Computed values

Crystal & Symmetry & Theory & Result \\
\hline
monoclinic SnRa₃Si₃Se & C2/m & r²SCAN+rVV10 & conventional cell volume (Z = 4) 1087 Å³ \\
cubic TaBiBa₂O₆ & Fm-3m & SevenNet-0+D3(BJ) (machine-learned potential) & conventional cell volume 645.5 Å³; number of atoms in the cell 40 \\
tetragonal ZnWO₄ (zinc tungstate) & I4₁/a & PBEsol & conventional cell volume (24 atoms) 260.9 Å³ \\
tetragonal Sn₂CuPd₃ & P4/mmm & r²SCAN & conventional cell volume 99.26 Å³; number of atoms in the cell 6 \\
yttrium hafnate pyrochlore & - & HSE06 & conventional cell volume (Z = 8) 1141 Å³ \\
trigonal Ga₂In₄Te₃Se₃ & P3m1 & PET-MAD-S 1.6+D3(BJ) (machine-learned potential) & conventional cell volume 366.9 Å³; number of atoms in the cell 12 \\
monoclinic MgNa₂GeO₄ & Pc & HSE06 & conventional cell volume (16 atoms) 214.9 Å³ \\
cubic BiLa₄Te₃ & Pm-3m & r²SCAN & conventional cell volume (8 atoms) 279.2 Å³ \\